According to vdW-DF, V$_5$Se$_2$ in I4/mmm, no. 139 (+4.5% shear strain between [100] and [001]) has a computed band gap of 0.00 eV.